Calculated properties

Within r2SCAN+rVV10, orthorhombic K4IBr3 [Cmmm] is found to have a hole effective mass along [001] of 0.83 m_e, an a-axis hole mass m_h,a of 29 m_e and an effective mass of holes in the b direction of 29 m_e.